formula & space group & theory & result \\
\hline
B4N2PSb & Cm & r2SCAN+rVV10 & unit cell volume (16 atoms) 182.3 Å³ \\
monoclinic CSi4 & C2/m, #12 & DFT-r2SCAN & unit cell volume (Z = 4) 314.0 Å³ \\